DFT (r2SCAN) gives Hg3Zn2Be5Te10 (C222, orthorhombic) a magnetic moment of 0.00 μB per formula unit.
hybrid DFT (HSE06) predicts that Ba2UMnS2O4 (I4/mmm, tetragonal) (remark: another spin order may be lower) has a magnetic moment of 5.0 μB/formula unit.
rev-vdW-DF2 predicts that VZrPtSe6 (P3m1, trigonal) (remark: another spin order may be lower) has a total spin moment of 1.19 μB per formula unit.
HISS predicts that Cu2CoCrO4 (C2/m) has a net moment per formula unit of 0.00 μB.
DFT-PBE gives RhCo (R-3m) (remark: another spin order may be lower) a net moment of 2.30 μB/formula unit.
DFT (r2SCAN) gives Sr3LaNi4H12 (Im-3m, cubic) a total magnetic moment of 0.00 μB per formula unit.
r²SCAN+rVV10 predicts that BiBO3 (Pna21) has a magnetic moment of 0.00 μB per formula unit.
hybrid DFT (HSE06) predicts that La2InAsN2 (P6_3mc, hexagonal) has a net moment per formula unit of 0.00 μB.
DFT (r2SCAN) gives GaCr2VN2 (P-6m2, hexagonal) a magnetic moment per formula unit of 0.00 μB.
DFT-PBE predicts that Sc2Ti3Si3 (P6_3/mcm, hexagonal) has a total spin moment of 0.00 μB/formula unit.
r²SCAN+rVV10 gives Sr2Pd6Sn (C2/m) a net magnetic moment of 0.00 μB per formula unit.
DFT (r2SCAN) predicts that Fe3NiSb3As5 (Pm, monoclinic) (remark: another spin order may be lower) has a total magnetic moment of 2.23 μB per formula unit.
r²SCAN+rVV10 gives NaAlGeTe4 (I-4, tetragonal) a total spin moment per formula unit of 0.00 μB.
DFT (LDA) predicts that UIrGa5 (P4/mmm, tetragonal) has a magnetic moment of 0.00 μB/formula unit.
DFT (r2SCAN) predicts that AuGa (Pnma) has a magnetic moment per formula unit of 0.00 μB.
r²SCAN+rVV10 predicts that NaSbN2 (Pna2_1, orthorhombic) has a net moment of 0.00 μB/formula unit.